TaO(PO4) (C2/c) by r2SCAN → total magnetic moment per formula unit 0.00 μB
NaNi₃O₆ (sodium nickel oxide) (C2/m, no. 12) by r2SCAN+rVV10 (remark: the magnetic order is undecided) → total spin moment 0.00 μB/formula unit